Nb3SeBr7 in P3m1 was studied in r²SCAN+D4, where its unit cell volume equals 289.4 Å³ and its number of formula units Z equals 1. TbHf$_{15}$Ti$_{16}$Al$_{16}$ in P$\bar{3}$m1 was studied in DFT-r2SCAN, where its volume of the conventional unit cell (Z = 1) equals 878.4 Å³. Within SCAN, In in Im$\bar{3}$m is found to have a unit cell volume of 53.06 Å³, a number of atoms in the cell of 2 and a volume per atom of 26.53 Å³. HfNi$_{12}$Ga$_3$ in P4/mmm was studied in DFT-PBE, where its unit cell volume equals 188.5 Å³, its number of atoms in the cell equals 16 and its volume per atom equals 11.78 Å³.